First-principles data

Crystal & Space group & System & Theory & Remark & Result \\
\hline
IrGe2 & Fm-3m & - & r2SCAN+rVV10 & - & volumetric mass density 10.92 g/cc; energy relative to competing phases 59 meV per atom; E_coh 5.45 eV/atom; density of states at the Fermi level 0.38 per eV per atom \\
In5Al3N4As4 & R3m & - & DFT (PBEsol) & - & volume 19.3 Å^3/atom \\
Cu2CdPbS2Se2 & Fmm2 & - & MS1 & doubtful: it includes the strain energy of another functional's geometry & enthalpy of formation -0.26 eV/atom \\
VNiP & Pnma & dilute Mn solute & r2SCAN meta-GGA & it replaces V & ΔH_sol at saturation 0.04 eV; volume change 1.0 Å³ per solute atom; magnetic moment m of the solute 3.5 μB \\
Pr(SO4)(OH) & P21/c & T/K = 300 & r2SCAN meta-GGA & - & median free path of the heat carriers 17 nm; median heat-carrier speed 2.9 km s⁻¹; median relaxation time of heat-carrying phonons 5.4 ps \\
BaTe2 & C2/m & - & r2SCAN+rVV10 & elastically unstable & volumetric mass density 5.43 g/cc \\
CsNaTe & P4/nmm & N on Te's site & r2SCAN+rVV10 with HSE06 band edges & - & transition level ε(2+/+) measured from the VBM 0.52 eV; transition level ε(2+/+) measured down from the CBM 2.37 eV; transition level ε(+/0) measured from the VBM 1.02 eV; donor ionization energy (+/0) 1.87 eV; acceptor ionization energy (0/−) 2.40 eV; transition level ε(0/−) measured down from the CBM 0.50 eV \\
Ba2NiTeO6 & R-3m & - & HSE06 hybrid DFT & - & maximum magnitude of the atomic-sphere moment μ(Ni) 1.70 μB \\
C2/c Bi2Se3O10(11-1) on I-42d AgAlTe2(110) & - & - & r2SCAN+rVV10 & - & W_sep 0.52 J m-2; shortest interfacial contact distance 1.79 Å \\
KBaUCl6 & P-31c & - & r2SCAN+U & - & absolute value of the nuclear quadrupole coupling constant of barium 36.7 MHz; frequency of the uppermost Ba NQR line 18.4 MHz; zz component of the Cl electric-field-gradient tensor in its principal axis system -3.04 ×10²¹ V/m²; asymmetry parameter of the electric field gradient at Cl 0.76; absolute value of the nuclear quadrupole coupling constant of chlorine 6.02 MHz; frequency of the uppermost Cl NQR line 3.29 MHz \\
ZnNiO2 & R3m & spins up-down-up-down & WC & - & net magnetization 0.00 Bohr magnetons per atom \\
Au2SnBi & Pm & - & r2SCAN meta-GGA & - & Au 5d contribution to N(EF) in states per eV per Au atom 0.10; Sn 5s contribution to N(EF) in states per eV per Sn atom 0.10; Sn 5p contribution to N(EF) in states per eV per Sn atom 0.53; Bi 6s contribution to N(EF) in states per eV per Bi atom 0.030; Bi 6p contribution to N(EF) in states per eV per Bi atom 0.59 \\